DFT results

CaAuMgSi2 (space group I-4m2) by LDA (remark: without LO-TO splitting) → highest zone-center phonon 477 cm-1
AgPtTe4 (space group P2/m) by r2SCAN → formation energy -0.20 eV/atom
tetragonal Sr4LaTe5 (space group #139) by r2SCAN+rVV10 → states at the Fermi level per eV per atom of its element (Sr 4d) 0.15, states at the Fermi level per eV per atom of its element (La 5d) 1.08, states at the Fermi level per eV per atom of its element (La 4f) 0.19, states at the Fermi level per eV per atom of its element (Te 5s) 0.001, states at the Fermi level per eV per atom of its element (Te 5p) 0.027
Hf2CrZn (space group P4/mmm) by r2SCAN → field gradient Vzz (Hf) 0.80 ×10²¹ V/m², field gradient's asymmetry (Hf) 0.00, quadrupole coupling size (Hf) 65.3 MHz, highest NQR line (Hf) 14.0 MHz, field gradient Vzz (Cr) 1.29 ×10²¹ V/m², field gradient's asymmetry (Cr) 0.00
tetragonal FeAl2Se4 (space group #82) by r2SCAN → electron density of states mass 4.8 m_e, effective density of conduction states at 300 K 2.6e+20 per cm³, distance to the next conduction band of its spin 0.25 eV, hole mass 7.5 m_e, hole density of states mass 9.6 m_e, effective density of valence states at 300 K 7.5e+20 per cm³
orthorhombic LaAgSi2 (space group #63) by r2SCAN → states at the Fermi level per eV per atom of its element (La 5d) 0.35, states at the Fermi level per eV per atom of its element (La 4f) 0.10, states at the Fermi level per eV per atom of its element (Ag 4d) 0.048, states at the Fermi level per eV per atom of its element (Si 3p) 0.20
SrMnSeO6 (space group P312) by HSE06 → calculated band gap 4.07 eV
Ce6IrBr10 (space group P-1) by r2SCAN+U → formation energy -1.97 eV/atom
monoclinic Li3Sc(BO3)2 (space group #14), conduction-band electrons by HSE06 + SOC → Seebeck coefficient at 900 K (doping 1e+18 per cm³) -777 μV/K, Seebeck coefficient at 900 K (doping 1e+19 per cm³) -579 μV/K, Seebeck coefficient at 900 K (doping 1e+20 per cm³) -381 μV/K, Seebeck coefficient at 900 K (doping 1e+21 per cm³) -190 μV/K
trigonal TlPbNpBr6 (space group #163) by r2SCAN+U → quadrupole coupling size (Br) 82.7 MHz, highest NQR line (Br) 42.6 MHz
Dion–Jacobson layered perovskite CsSr2Nb3O10, (101)-oriented surface, terminated by half a layer of O over O and Sr, from the bulk band edges by r2SCAN → surface electron affinity 3.95 eV
I4/mmm In(101) on Fd-3m Ge(100) by r2SCAN+rVV10 with HSE06 band edges (remark: this method failed a lab check: a barrier's change between two metals on one substrate) → electron barrier 0.71 eV, hole barrier -0.04 eV [experimental value: In on Ge: Schottky barrier for electrons = 0.64 eV (300 K, n-type, highest reported value)]
Sr2SiO4 (space group I4/mmm) by PBEsol → elastic constant C13 88.33 GPa, elastic constant C33 251.2 GPa, elastic constant C44 74.65 GPa, Poisson's ratio (Hill average) 0.247, longitudinal speed of sound in a polycrystal 6.860 km/s, transverse speed of sound in a polycrystal 3.975 km/s
tetragonal Hf2FeNiBi2 (space group #122) by r2SCAN → field gradient Vzz (Ni) -0.35 ×10²¹ V/m², field gradient's asymmetry (Ni) 0.00, quadrupole coupling size (Ni) 1.37 MHz, highest NQR line (Ni) 0.686 MHz, field gradient Vzz (Bi) -11.2 ×10²¹ V/m², field gradient's asymmetry (Bi) 0.86
monoclinic AgSbO2 (space group #15) by r2SCAN+D4 → hole mass (harmonic mean over directions) 1.269 m_e
orthorhombic YNiAl (space group #57) by r2SCAN → absorption of a small sphere in water (400 to 700 nm) 19 μm²/μm³, absorption of a small sphere in water (700 to 1350 nm) 6.0 μm²/μm³
AgHg2AlS4 (space group I-42m), Ag on Hg's site by HSE06 → transition level above valence band (0/-1) 0.38 eV, transition level below conduction band (0/-1) 1.19 eV
Cu2HgSiS2TeSe (space group P1), -3% biaxial strain in the (001) plane by r2SCAN (remark: doubtful) → hole mass (harmonic mean over directions) 0.644 m_e
orthorhombic WMoRuPt (space group #40) by PBEsol → lowest optical phonon at the zone centre (negative if imaginary) 73.92 cm⁻¹
monoclinic Al2SeS (space group #11) by PET-OMAD-S+D3(BJ) (machine-learned potential) → shear modulus (Hill average) 17.85 GPa, Young's modulus (Hill average) 46.28 GPa, Poisson's ratio (Hill average) 0.297
monoclinic CsRbGeTe2Se (space group #12) by r2SCAN+rVV10 → band centre from the valence band top (filled shells, Se 4p) -2.34 eV
pyrite-type PdSb2 by r2SCAN → plasma energy 2.9 eV, root mean square Fermi speed 0.51 ×10⁶ m/s, states of both spins at Fermi level 0.29 per eV per atom, electron phonon coupling lambda 0.29, transport electron phonon coupling 0.28, phonon energy below which half of the transport coupling lies 13 meV
cubic VW (space group #227), (211)-oriented surface by PBEsol → surface energy 3.53 J/m2
tetragonal NiRhNbO6 (space group #102) by r2SCAN+U → shear modulus 86.8 GPa, Young's modulus 227 GPa, Poisson ratio 0.31, density 6.00 g/cm³, hydrostatic bulk modulus 195 GPa, universal anisotropy index 1.6